First-principles data

* TlVI4 (P-1): r2SCAN+U+rVV10 thallium 6s occupation number per atom 1.9, barycentre of the filled part of the Tl 6s band referenced to the valence band edge Ev -4.52 eV, thallium 6p occupation number per atom 1.0, vanadium 3d occupation number per atom 3.6, barycentre of the filled part of the V 3d band referenced to the valence band edge Ev -2.13 eV, iodine 5p occupation number per atom 5.3
* AlW4Se8 (F-43m), (001) facet, 15.2 Å film: HSE03 calculated bandgap energy 0.00 eV
* NiAs-type CrSb: r²SCAN principal EFG component Vzz at the Cr site -1.35 ×10²¹ V/m², EFG asymmetry parameter η at the Cr site 0.01, abs(CQ) for Cr 4.90 MHz, maximum chromium nuclear quadrupole resonance (NQR) frequency 2.45 MHz, principal EFG component Vzz at the Sb site 7.11 ×10²¹ V/m², EFG asymmetry parameter η at the Sb site 0.01
* Tl3BSe2S (P21/m): r2SCAN+rVV10 density 7.30 g/cm^3, energy relative to the most stable decomposition products 20 meV per atom, atomisation energy per atom 3.54 eV/atom
* kukharenkoite-(La) (Ba2LaC3O9F), at 300 K: r²SCAN κL,a 1.5 W/mK, κL,b 1.7 W/mK, lattice thermal conductivity κl in the c direction 1.4 W/mK
* BaSb (P63/mmc): vdW-DF-C09 average volume per atom 41.3 Å³ per atom
* La2Pd4Ga3 (Cmce): r²SCAN mean net atomic charge of La from Bader analysis 1.49 e, mean net atomic charge of Pd from Bader analysis -0.83 e, mean net atomic charge of Ga from Bader analysis 0.11 e
* HgBr2 (Cmc21), at 4.5 GPa: optB88-vdW lowest q = 0 optical phonon frequency ν_opt (minus sign if imaginary) 33.83 cm⁻¹
* RuHfI4Br2 (C2/m): PET-MAD-S 1.6+D3(BJ) (machine-learned potential) bulk modulus K 16 GPa
* AgLa2Ba (P4mm): optPBE-vdW density of states N(E) averaged over approximately EF ± 0.2 eV 1.346 states/eV per atom, mean carrier speed at the Fermi energy 2.626 10⁵ m/s
* ordered Hf0.875Zr0.125O2 (P-1), positive charge carriers (holes): HSE06 thermoelectric power (TEP) at 900 K with doping of 1e+18 per cubic centimetre 771 uV/K, thermoelectric power (TEP) at 900 K with doping of 1e+19 per cubic centimetre 573 uV/K, thermoelectric power (TEP) at 900 K with doping of 1e+20 per cubic centimetre 375 uV/K, thermoelectric power (TEP) at 900 K with doping of 1e+21 per cubic centimetre 177 uV/K
* Pd5Sr6O15 (C2): r²SCAN average QTAIM atomic volume of Sr 16.7 Å3, average QTAIM atomic volume of Pd 12.1 Å3, average QTAIM atomic volume of O 13.3 Å3